monoclinic Ca₂Rh₂Zn₃Ga (Cm) by DFT-r2SCAN -> E_hull 47 meV/atom, cohesive energy per atom 3.30 eV per atom, DOS at the Fermi level 0.34 per eV per atom, unenhanced Sommerfeld coefficient γ 6.40 mJ/(mol K²), theoretical density 6.13 g cm⁻³
rhombohedral Sr₄InGa₂ (R-3m) by DFT-r2SCAN -> E_hull 107 meV/atom, cohesive energy per atom 2.55 eV per atom, DOS at the Fermi level 0.47 per eV per atom, unenhanced Sommerfeld coefficient γ 7.70 mJ/(mol K²), theoretical density 4.12 g cm⁻³
AuAsSe (Cm) by r2SCAN+rVV10 -> vibrational contribution to the entropy at 50 K 19.5 J/(mol K), vibrational contribution to the entropy at 100 K 48.0 J/(mol K), vibrational contribution to the entropy at 200 K 90.9 J/(mol K), vibrational contribution to the entropy at 298 K 118.8 J/(mol K), vibrational contribution to the entropy at 600 K 169.8 J/(mol K), vibrational contribution to the entropy at 1000 K 207.6 J/(mol K)
rhombohedral Ta₂Nb₃Ru₃ (R3m) by DFT-r2SCAN -> E_hull 7 meV/atom, cohesive energy per atom 7.10 eV per atom, DOS at the Fermi level 0.36 per eV per atom, unenhanced Sommerfeld coefficient γ 6.80 mJ/(mol K²), theoretical density 12.13 g cm⁻³, formation energy E_f calculated with spin–orbit coupling (SOC) -0.338 eV per atom